Computed values

Formula & Space group & System & Theory & Remark & Result \\
\hline
Sr3Ag2Fe2O5Se2 & I4/mmm & - & r2SCAN shifted to the HSE06 gap & - & refractive index at 589 nm (across c) 2.66; refractive index at 589 nm (along c) 2.75 \\
Ni0.125Mg0.875MoO4 & P2/c & random alloy & r2SCAN+U & - & formation energy -2.32 eV/atom \\
tetragonal Co$_{2}$InNb$_{2}$Sb & I$\bar{4}$2d & - & r²SCAN & - & static dielectric constant 35.2 \\
monoclinic P$_{8}$Sr$_{5}$ & C2/m & - & r2SCAN+rVV10 with HSE06 band edges & - & p type limit above valence band -0.10 eV; n type limit below conduction band -0.09 eV \\
orthorhombic Ca$_{2}$ClO$_{4}$V & Pbcm & v$_\text{Cl}$ & DD-RSH-CAM & further charges may be stable & transition level above valence band (+1/0) 3.91 eV; transition level below conduction band (+1/0) 2.89 eV \\
tetragonal CuNiSc$_{2}$ & P4/mmm & - & r²SCAN & - & wavelength (dip in reflectance) 570 nm; reflectance (dip in reflectance) 32 % \\
orthorhombic Ag$_{3}$Sr$_{2}$Zn$_{5}$ & Ibam & - & r²SCAN & - & nearest neighbours (Zn–Zn) 2.55 Å; nearest neighbours (Ag–Zn) 2.62 Å; nearest neighbours (Sr–Zn) 3.35 Å \\
In2Te3 & I41md & interstitial H & r2SCAN+rVV10 with HSE06 band edges & - & transition level above valence band (+1/-1) 1.04 eV; transition level below conduction band (+1/-1) 0.87 eV \\